Computed values

We ran MACE-MPA-0+D3(BJ) (machine-learned potential) on defect zinc-blende P₄Si₃ and found that its cell volume is 127.2 Å³ and its number of atoms in the cell is 7.
We ran DFT (r2SCAN) on Hf₅O₁₃Sc₂ in P1, no. 1 and found that its volume of the conventional unit cell is 225.8 Å³ and its number of formula units Z is 1.
When CHf₄N₃ in Pm3̄m, no. 221 is calculated with DFT (PBE), the volume of the unit cell is 94.96 Å³ and the number of formula units Z is 1.
We ran r2SCAN+rVV10 on P-Cu₂MoS₄ and found that its unit cell volume (7 atoms) is 148.4 Å³.
When AuCs₃Hg in R3c, no. 161 is calculated with DFT (r2SCAN), the unit-cell volume (hexagonal axes) is 1776 Å³, the number of formula units Z is 6 and the volume per atom is 59.21 Å³.
We ran DFT (PBEsol) on Ni and found that its volume of the unit cell (4 atoms) is 41.58 Å³.
We ran DFT (r2SCAN) on La₂P₄ScZr in P2/m, no. 10 and found that its unit cell volume is 182.0 Å³, its number of formula units Z is 1 and its volume per atom is 22.75 Å³.
We ran r2SCAN+rVV10 on GeSb₂Se₅Sn in R3m, no. 160 and found that its volume of the conventional unit cell (hexagonal axes, 27 atoms) is 719.1 Å³.
We ran DFT (PBEsol) on N₂NbV in P6̄, no. 174 and found that its unit-cell volume (Z = 3) is 114.6 Å³ and its volume per atom is 9.550 Å³.
When Ge₆Nd₂Pd in Amm2, no. 38 is calculated with DFT (r2SCAN), the volume of the conventional unit cell (Z = 2) is 380.3 Å³.
We ran DFT (r2SCAN) on Mo₂Ta in Cmcm, no. 63 and found that its conventional cell volume (12 atoms) is 195.8 Å³.
We ran r2SCAN+rVV10 on Gd3As2Te in P-3m1 and found that its volume of the conventional unit cell (6 atoms) is 159.7 Å³.
When Heusler GeMnRu₂ is calculated with r2SCAN+D3, the unit cell volume (Z = 4) is 210.2 Å³.
When CoLaSb₂ in P4/nmm, no. 129 is calculated with DFT (r2SCAN), the cell volume is 198.3 Å³ and the number of atoms in the cell is 8.
When CaN₂SrZn in I4mm, no. 107 is calculated with DFT (r2SCAN), the volume of the conventional unit cell (Z = 2) is 175.7 Å³.
When CaCu₃Si₂ in P6/mmm, no. 191 is calculated with SevenNet-l3i5 (machine-learned potential), the cell volume is 92.11 Å³ and the number of atoms in the cell is 6.